Computed values

r2SCAN+rVV10 run on Sc10FeRu (P-1) finished: cell volume (12 atoms) = 260.3 Å³
PBEsol run on Li3BiO4 (I-43m) finished: volume of the unit cell (64 atoms) = 655.3 Å³